Calculated properties

compound  symmetry  case  theory  remark  result
Cr2Mo2Ti  Cmcm, no. 63  -  DFT (r2SCAN)  -  first-neighbor distance r(Mo–Cr) 2.58 Å; first-neighbor distance r(Ti–Cr) 2.62 Å
h-BN  P6_3/mmc, no. 194  antisite N on the B sublattice  hybrid DFT (HSE06)  further charges may be stable  trap level Et − Ev (2+/+) 0.05 eV; trap depth Ec − Et (2+/+) 5.46 eV; trap level Et − Ev (+/0) 1.91 eV; trap depth Ec − Et (+/0) 3.61 eV
Bi4PdNi2  C2/m, no. 12  -  DFT (r2SCAN)  -  elastic tensor component C11 101 GPa; elastic tensor component C12 55.3 GPa; elastic tensor component C13 40.4 GPa; elastic tensor component C22 124 GPa; elastic tensor component C23 51.4 GPa; elastic tensor component C33 108 GPa
BiAgSr2  Fm-3m, no. 225  -  HSE06+SOC  -  ni at 300 K 5e+18 cm^-3; ni at 600 K 2.6e+19 cm^-3; ni at 900 K 6.9e+19 cm^-3
CdCeBr6  C2/m, no. 12  -  r2SCAN+rVV10  -  bulk layer spacing d 5.85 Å; minimum interatomic separation between neighbouring layers 3.90 Å
AuFe3MnN4  R3m, no. 160  -  DFT (r2SCAN)  -  decomposition energy ΔEd (compound minus competing phases) 112 meV atom⁻¹; D(EF) 0.31 per eV per atom
VTaO4  Cmmm, no. 65  -  r2SCANh  -  volume per atom 11.0 Å3/atom
BaGa12O19  P63mc  at 600 K  DFT (r2SCAN)  -  phonon frequency at 50% of cumulative κ_lat (grain size 100 nm) 93 cm⁻¹; phonon frequency at 90% of cumulative κ_lat (grain size 100 nm) 262 cm⁻¹